DFT results

Formula & Space group & Functional & Result \\
\hline
PdSc2Sn2 & C2/m & DFT (r2SCAN) & density of states at the Fermi level with spin-orbit coupling 0.61 per eV per atom \\
Gd2Te4Y & P2/m & r2SCAN+rVV10 & density of states at the Fermi level with spin-orbit coupling 0.27 per eV per atom \\
Ce2H2Sn & I4/mmm & DFT (r2SCAN) & density of states at the Fermi level with spin-orbit coupling 0.23 per eV per atom \\
Bi3Rh6SiSr & P-6m2 & DFT (r2SCAN) & density of states at the Fermi level with spin-orbit coupling 0.37 per eV per atom \\
CuAu14Zn & Amm2 & DFT (r2SCAN) & density of states at the Fermi level with spin-orbit coupling 0.27 per eV per atom \\
Ag2SbAsSe4 & Imma & DFT (r2SCAN) & density of states at the Fermi level with spin-orbit coupling 0.09 per eV per atom \\
Al6Au12Mn & R-3 & DFT (r2SCAN) & density of states at the Fermi level with spin-orbit coupling 0.30 per eV per atom \\
IrLaNP & P4/nmm & DFT (r2SCAN) & density of states at the Fermi level with spin-orbit coupling 0.21 per eV per atom; spin-orbit-corrected cohesive energy E_coh 5.89 eV atom⁻¹ \\
Pd2Si2Th & I4/mmm & DFT (r2SCAN) & density of states at the Fermi level with spin-orbit coupling 0.42 per eV per atom \\
FeIr3 & Imm2 & DFT (r2SCAN) & density of states at the Fermi level with spin-orbit coupling 0.64 per eV per atom; spin-orbit-corrected cohesive energy E_coh 6.06 eV atom⁻¹ \\
HfNb8 & C2/m & DFT (r2SCAN) & density of states at the Fermi level with spin-orbit coupling 1.36 per eV per atom; spin-orbit-corrected cohesive energy E_coh 6.30 eV atom⁻¹ \\
CaMg3Sn2 & C2/m & DFT (r2SCAN) & density of states at the Fermi level with spin-orbit coupling 0.27 per eV per atom \\
Hf5InRu6 & Immm & DFT (r2SCAN) & density of states at the Fermi level with spin-orbit coupling 0.23 per eV per atom \\
NbTa2Ti & F-43m & DFT (r2SCAN) & density of states at the Fermi level with spin-orbit coupling 1.41 per eV per atom; spin-orbit-corrected cohesive energy E_coh 6.46 eV atom⁻¹ \\
FeRhSb6 & C2/m & DFT (r2SCAN) & density of states at the Fermi level with spin-orbit coupling 0.05 per eV per atom \\
S12Sn5Sr3 & Ia-3d & r2SCAN+rVV10 & density of states at the Fermi level with spin-orbit coupling 0.20 per eV per atom \\